At the HSE06+BSE level, trigonal In2ZrF6 (indium zirconium fluoride) [P-3m1] (-1.2% (0001) biaxial strain) shows a binding energy of the lowest zero-momentum exciton of 0.733 eV, an E_opt (first bright exciton) of 3.553 eV and a refractive index at λ = 589 nm from the Bethe–Salpeter equation of 2.241.

According to HSE06+BSE, Cs2HfCl4Br2 [I4/mmm] has a binding energy of the lowest zero-momentum exciton of 1.769 eV, an E_opt (first bright exciton) of 3.522 eV and a refractive index at λ = 589 nm from the Bethe–Salpeter equation of 1.887.

At the HSE06+BSE level, triclinic Te2O3F2 [P-1] (uniaxial [100] strain of +3.6%) shows a binding energy of the lowest zero-momentum exciton of 0.615 eV, an E_opt (first bright exciton) of 4.240 eV, an energy at which optical absorption first reaches 10 per micrometre of 4.077 eV, an optical reflectivity at a wavelength of 589 nm of 14.59 % and a real part of the complex refractive index at 589 nm of 2.236.

According to HSE06+BSE, SNF3 [Pnma] (at 6 GPa) has a binding energy of the lowest zero-momentum exciton of 2.482 eV, an E_opt (first bright exciton) of 3.979 eV and a refractive index at λ = 589 nm from the Bethe–Salpeter equation of 1.666.

At the HSE06+BSE level, trigonal FrLi3S2 (francium lithium sulfide) [P-3m1] shows a binding energy of the lowest zero-momentum exciton of 0.885 eV, an E_opt (first bright exciton) of 2.973 eV and a refractive index at λ = 589 nm from the Bethe–Salpeter equation of 2.062.

According to HSE06+BSE, ferroelectric lithium niobate (sheared by +3.6% between the [0001] and [1-100] axes) has a binding energy of the lowest zero-momentum exciton of 0.589 eV, an E_opt (first bright exciton) of 4.607 eV and a refractive index at λ = 589 nm from the Bethe–Salpeter equation of 2.359. In the lab, unstrained LiNbO3 (R3c) shows a refractive index of 2.2 (at 1060 nm, 298 K).

At the HSE06+BSE level, the (010) surface of Cu2SnS3 [Imm2] (5.7 Å film) shows a binding energy of the lowest zero-momentum exciton of 0.574 eV and an E_opt (first bright exciton) of 0.875 eV.

At the G0W0+BSE level, monoclinic NaSnCl3 (sodium tin trichloride) [Cm] shows a binding energy of the lowest zero-momentum exciton of 1.023 eV, an E_opt (first bright exciton) of 4.240 eV and a refractive index at λ = 589 nm from the Bethe–Salpeter equation of 1.996.

At the HSE06+BSE level, monoclinic PbSbF5 [Cc] shows a binding energy of the lowest zero-momentum exciton of 0.967 eV, an E_opt (first bright exciton) of 4.855 eV and a refractive index at λ = 589 nm from the Bethe–Salpeter equation of 1.975.

According to G0W0+BSE, CO2 [P6222] has a binding energy of the lowest zero-momentum exciton of 1.253 eV, an E_opt (first bright exciton) of 8.485 eV and a refractive index at λ = 589 nm from the Bethe–Salpeter equation of 1.739. In the lab, CO2 (solid, Pa-3) shows a refractive index of 1.41 (at 589 nm).

According to G0W0+BSE, orthorhombic Zr2TiSiO8 [C222] has a binding energy of the lowest zero-momentum exciton of 0.855 eV, an E_opt (first bright exciton) of 3.852 eV and a refractive index at λ = 589 nm from the Bethe–Salpeter equation of 2.188.

At the HSE06+BSE level, cubic NaSr2O6I [Fm-3m] shows a binding energy of the lowest zero-momentum exciton of 1.195 eV and a refractive index at λ = 589 nm from the Bethe–Salpeter equation of 1.862.

At the HSE06+BSE level, rhombohedral BaGa2B2O7 [R32] shows a binding energy of the lowest zero-momentum exciton of 1.395 eV, an E_opt (first bright exciton) of 4.350 eV, an energy at which optical absorption first reaches 10 per micrometre of 4.228 eV, an optical reflectivity at a wavelength of 589 nm of 6.653 % and a real part of the complex refractive index at 589 nm of 1.695.

At the HSE06+BSE level, rhombohedral LiYSeTe [R3m] shows a binding energy of the lowest zero-momentum exciton of 0.387 eV and an E_opt (first bright exciton) of 2.587 eV.

According to G0W0+BSE, monoclinic C2H5N3O3 [Cc] has a binding energy of the lowest zero-momentum exciton of 2.767 eV, an E_opt (first bright exciton) of 4.964 eV and a refractive index at λ = 589 nm from the Bethe–Salpeter equation of 1.655.

According to HSE06+BSE, Cs2TlCl3 [Immm] (-0.75% biaxial strain in the (001) plane) has a binding energy of the lowest zero-momentum exciton of 1.255 eV, an E_opt (first bright exciton) of 3.838 eV and a refractive index at λ = 589 nm from the Bethe–Salpeter equation of 1.933.